crystal  space group  case  theory  ε$_⊥$ (normal to the (0001) plane) [%]
Pb$_2$Se$_3$  R$\bar{3}$c  (0001) plane strained biaxially by -0.5%  r2SCAN+rVV10  0.647
wurtzite AlP  P63mc  -2.25% biaxial strain in the (0001) plane  DFT (PBEsol)  1.237